Computed values

## TiMnI$_{5}$ (space group Ama2, #40)
r2SCAN+U results
magnetic moment: 0.00 μB per formula unit

## Li2La2V3O10 (space group I4/mmm)
r2SCAN+U results
magnetic moment per formula unit: 0.00 μB

## Mn$_{4}$Y$_{2}$C$_{5}$ (space group C2/m, #12)
r²SCAN results
remark: the magnetic order is undecided
total magnetic moment per formula unit: 4.90 μB

## Ni$_{3}$Co$_{3}$Pd (space group R3m, #160)
GGA-PBEsol results
remark: another spin order may be lower
total spin moment: 7.25 μB per formula unit

## Ta2W5 (space group I4/mmm)
r²SCAN results
magnetic moment per formula unit: 0.00 μB

## NiCoSb (space group Cmcm, #63)
r²SCAN results
net magnetic moment: 0.00 μB/formula unit

## Pt$_{2}$CeCaAs$_{2}$ (space group P-3m1, #164)
r²SCAN results
net magnetic moment: 0.79 μB per formula unit

## V2SnPt2Te10 (space group Cm)
HSE06+D3(BJ) results
remark: another spin order may be lower
magnetic moment per formula unit: 3.63 μB

## spinel V$_{2}$CdO$_{4}$
r²SCAN results
remark: not the ground state
magnetic moment: 4.00 μB per formula unit

## FeCoPdNi (space group Pmmm)
PBE+D2 results
remark: another spin order may be lower
magnetic moment: 5.62 μB per formula unit

## CuLiGe (space group Cmcm, #63)
GGA-PBEsol results
net magnetic moment: 0.00 μB per formula unit

## CrLiTe$_{2}$ (space group P-3m1, #164)
r²SCAN results
net magnetic moment: 0.00 μB per formula unit

## Ba3Ru2O9 (space group R-3c)
r²SCAN results
magnetic moment: 4.00 μB per formula unit

## RbSrAu2Sb2 (space group P-6m2)
r2SCAN+rVV10 results
net magnetic moment: 0.00 μB per formula unit

## NbV2MoO6 (space group R3)
r²SCAN results
remark: another spin order may be lower
magnetic moment per formula unit: 3.04 μB

## VFeO$_{3}$ (space group P-1, #2)
r2SCAN+U results
magnetic moment: 0.00 μB/formula unit

## Li2SnF6 (space group P-31m)
HSE06 results
magnetic moment: 0.00 μB per formula unit

## PdIr$_{2}$ (space group P-3m1, #164)
LDA results
net magnetisation per formula unit: 0.00 μ_B

## Mn$_{3}$Co$_{2}$ (space group C2/m, #12)
PBEsol+SOC results
remark: not the ground state
net magnetic moment: 0.02 μB per formula unit

## Pd$_{2}$Gd$_{3}$ (space group Pbam, #55)
r²SCAN results
remark: the magnetic order is undecided
net magnetisation per formula unit: 0.00 μ_B

## Al$_{3}$TiZr$_{4}$ (space group Fmmm, #69)
optB88-vdW results
remark: another spin order may be lower
net magnetic moment: 0.77 μB per formula unit

## Ni$_{2}$ZrP$_{2}$ (space group I4/mmm, #139)
r²SCAN results
magnetic moment: 0.00 μB/formula unit

## pyrochlore Ti$_{2}$Tm$_{2}$O$_{7}$
HSE06 results
remark: 4f moments left out
magnetic moment: 0.00 μB/formula unit

## GaInSr$_{2}$ (space group P4/mmm, #123)
r²SCAN results
magnetic moment: 0.00 μB per formula unit

## SnHf$_{2}$BaS$_{6}$ (space group Pmn2$_{1}$, #31)
HSEsol results
magnetic moment per formula unit: 0.00 μB

## Ca4MgTe3Se2 (space group Cm)
r²SCAN results
total spin moment per formula unit: 0.00 μB

## ScLaCaSi$_{2}$ (space group P4/mbm, #127)
r²SCAN results
total magnetic moment: 0.00 μB/formula unit

## MgFeMnV (space group P-43m, #215)
r2SCAN+rVV10 results
remark: doubtful; another spin order may be lower
net moment per formula unit: 4.09 μB

## Pt$_{4}$KP (space group P-1, #2)
r²SCAN results
total magnetic moment per formula unit: 0.00 μB

## CrPbF$_{5}$ (space group C2/c, #15)
r2SCAN+U results
total magnetic moment: 0.00 μB per formula unit

## PdGdSb$_{2}$ (space group P4/nmm, #129)
r²SCAN results
magnetic moment: 0.00 μB/formula unit

## LaNi2Pt (space group R-3m)
r²SCAN results
net magnetic moment: 0.00 μB/formula unit